Computed values

* tetragonal Li2CsF3 [I4/mmm, tetragonal]: MS1 volume of the unit cell (Z = 2) 164.0 Å³
* Mg2In3GaO8 [R-3m]: GGA-PBEsol volume of the unit cell (hexagonal axes) 513.2 Å³, number of formula units Z 3
* tetragonal MnPb2O4 [P-42_1c, tetragonal]: PBE+D3 volume of the unit cell (56 atoms) 851.8 Å³
* monoclinic CrRbH2F6 [C2/c, monoclinic]: r²SCAN+U+rVV10 volume of the unit cell (40 atoms) 523.2 Å³
* tetragonal Rh2CaSiP [I4mm, tetragonal]: r²SCAN volume of the unit cell 160.6 Å³, number of atoms in the cell 10, volume per atom 16.06 Å³
* rhombohedral Zn5S4Se [R3m, rhombohedral]: PET-OMat-S (machine-learned potential) volume of the unit cell (hexagonal axes) 626.1 Å³, number of formula units Z 3
* orthorhombic InGdBa2Se5 [Cmc2_1, orthorhombic]: r²SCAN+D3 volume of the unit cell (Z = 4) 1077 Å³
* Ag4Sn2SeS3Te2 [P1]: GGA-PBEsol volume of the unit cell (12 atoms) 321.6 Å³
* tetragonal Th2N2BrCl [P4mm, tetragonal]: r²SCAN volume of the unit cell 123.9 Å³, number of atoms in the cell 6, volume per atom 20.65 Å³
* HfRu2Sb [P4/mmm]: PET-MAD-S 1.6 (machine-learned potential) volume of the unit cell (4 atoms) 66.58 Å³
* InCu3O2 [R-3m]: PW91 volume of the unit cell (hexagonal axes) 297.5 Å³, number of atoms in the cell 18, volume per atom 16.53 Å³
* cubic BiAgLi2 [F-43m, cubic]: r²SCAN volume of the unit cell 313.3 Å³, number of formula units Z 4
* rhombohedral Al2PtSr [R3m, rhombohedral]: PET-OMat-S (machine-learned potential) volume of the unit cell (hexagonal axes, 12 atoms) 286.1 Å³, volume per atom 23.84 Å³
* cubic NiInSb [F-43m, cubic]: LDA volume of the unit cell (Z = 4) 229.6 Å³
* layered RhLiO2 [R-3m, rhombohedral]: GGA-PBEsol volume of the unit cell (hexagonal axes, 12 atoms) 111.7 Å³, volume per atom 9.308 Å³
* Ti2NbAl5 [I4/mmm]: TM volume of the unit cell (Z = 2) 251.3 Å³, volume per atom 15.70 Å³